Calculated properties

Crystal  Space group  Theory  Remark  Result
Bi2HfSrSb4  P4/mmm, No. 123  PBEsol  -  conventional cell volume (Z = 1) 217.3 Å³
Bi2SnS4  R-3m  r2SCAN+rVV10  -  conventional cell volume (hexagonal axes, Z = 3) 538.0 Å³
AuCo4Sc  F-43m, No. 216  PBEsol  -  conventional cell volume (Z = 4) 307.7 Å³
CuRbSb2Se4  Cmcm, No. 63  r2SCAN+rVV10  -  unit cell volume 851.5 Å³; number of atoms in the cell 32
AuCu3-type lanthanum tristannide  -  r²SCAN  -  cell volume (Z = 1) 110.4 Å³
Ti4Se  P2/c  r²SCAN  -  cell volume V (Z = 2) 185.3 Å³
AuAgCu4  F-43m, No. 216  r²SCAN  -  unit-cell volume 323.8 Å³; number of atoms in the cell 24
Janus SnSSe  -  vdW-DF-cx  -  cell volume (3 atoms) 72.46 Å³; volume per atom 24.15 Å³
BiSb7  R3m  r²SCAN  -  unit cell volume (hexagonal axes, Z = 3) 781.0 Å³
V6ZnSn  Pm-3  r²SCAN  -  unit cell volume (8 atoms) 119.4 Å³; volume per atom 14.93 Å³
W2BiSe3SBr2Cl  C2, No. 5  r²SCAN  -  volume of the unit cell (Z = 4) 1077 Å³
Ru4WGdSi3  P4/nmm, No. 129  r²SCAN  -  unit-cell volume 275.6 Å³; number of atoms in the cell 18; volume per atom 15.31 Å³
Sc2Cu2STe3  C2, No. 5  r2SCAN+D3(BJ)  -  unit cell volume 365.0 Å³; number of formula units Z 2
Co4Pt5Zn  P4/mmm  PET-OMat-S (machine-learned potential)  -  unit cell volume 137.0 Å³; number of atoms in the cell 10
AuCsC2  P4/mmm, No. 123  PET-MAD-S 1.6 (machine-learned potential)  -  unit cell volume (Z = 1) 119.3 Å³
CsCl-type AgLi  -  PET-OMAD-S (machine-learned potential)  -  unit cell volume 30.00 Å³; number of formula units Z 1
C8H7BrO2Ru  P-1  r2SCAN+rVV10  -  volume of the conventional unit cell 442.4 Å³; number of atoms in the cell 38; volume per atom 11.64 Å³
ZrHfBa2O6  P4/mmm, No. 123  PBEsol  -  cell volume V 145.3 Å³; number of formula units Z 1
Co2VW2Si4  P3m1, No. 156  r²SCAN  -  conventional cell volume 129.7 Å³; number of atoms in the cell 9; volume per atom 14.41 Å³
HfTiO4 (hafnium titanate)  P-4m2, No. 115  SCAN  -  unit-cell volume 62.02 Å³; number of atoms in the cell 6; volume per atom 10.34 Å³
TiZr3F8  R3m, No. 160  rVV10  -  cell volume V (hexagonal axes, 36 atoms) 486.9 Å³
PtLiRbF6  P-31m, No. 162  AM05  -  cell volume V 288.1 Å³; number of formula units Z 2; volume per atom 16.00 Å³
GaAuAg3  Pnma, No. 62  r²SCAN  -  cell volume (Z = 4) 342.0 Å³
Ni2Nb3Ta  Amm2, No. 38  PBEsol  -  conventional cell volume (12 atoms) 181.0 Å³
α-nitrogen (N)  -  r2SCAN+D3(BJ)  doubtful: two programs disagree under rev-vdW-DF2  cell volume 157.9 Å³; number of atoms in the cell 8; volume per atom 19.74 Å³
orthorhombic germanium telluride  -  LDA  -  unit cell volume 206.9 Å³; number of formula units Z 4; volume per atom 25.86 Å³
CrCuCs2F6  I4/mmm, No. 139  PBE+U  -  unit-cell volume (Z = 2) 364.8 Å³
SnGe5Te6  P2/m, No. 10  PBEsol  -  volume of the conventional unit cell 319.6 Å³; number of atoms in the cell 12; volume per atom 26.63 Å³
α-HGaO2  Pnma  rSCAN  -  volume of the conventional unit cell (Z = 4) 130.9 Å³; volume per atom 8.179 Å³
ZnCd3S4  Cm, No. 8  PET-OMat-S (machine-learned potential)  -  cell volume V 394.0 Å³; number of formula units Z 2; volume per atom 24.63 Å³
Pb2O3 (lead sesquioxide)  Cmcm, No. 63  r2SCAN+rVV10  -  unit cell volume (Z = 4) 300.8 Å³
B6P3BiSb2  P3m1, No. 156  LAK  -  unit cell volume (12 atoms) 188.3 Å³; volume per atom 15.69 Å³